AlWO5 (space group P21/c)
functional: r²SCAN+rVV10
unit-cell volume: 621.0 Å³
number of atoms in the cell: 56

RuCu3 (space group R-3m)
functional: PET-OMat-S (machine-learned potential)
unit-cell volume (hexagonal axes): 150.1 Å³
number of atoms in the cell: 12